formula & space group & theory & result \\
\hline
Mn$_2$Rh$_3$Sb & No. 164 & r2SCAN & site moments (Mn) 4.00 μB \\
PuTiI4 & C2/m & r2SCAN+U+rVV10 & site moments (Pu) 5.43 μB; site moments (Ti) 1.84 μB \\